Simulation summary

| formula | space group | system | functional | result |
|---|---|---|---|---|
| Mn3O5 | P-1 | - | r2SCAN+U | Mn-3d N(E_F) per eV per Mn atom 0.35; O-2p N(E_F) per eV per O atom 0.15 |
| Sr3BiN | Pm-3m, #221 | Tb incorporated on the Sr sublattice, in the growth limit that most favours this defect | r2SCAN+rVV10 with HSE06 band edges | midgap formation energy 0.71 eV |
| NaCa2GaF8 | Cmmm, #65 | - | r2SCAN | electron density-of-states effective mass 0.60 m_e; CB effective density of states at 300 K 1.2e+19 cm⁻³; energy offset of the second conduction band from the first 2.22 eV; hole effective mass 15 m_e; hole density-of-states effective mass 22 m_e; effective density of states at the valence band edge at 300 K 2.6e+21 cm⁻³ |
| IrP3O9 (01-1) surface | P-1, #2 | terminated by O over P | r2SCAN | calculated electronic band gap of the surface 0.00 eV |